First-principles data

cubic cesium titanium iodide
functional: optB88-vdW
volume of the conventional unit cell (Z = 4): 1528 Å³

CuCoRhF6 (space group Pc, no. 7)
functional: r2SCAN+U
unit-cell volume (Z = 4): 433.4 Å³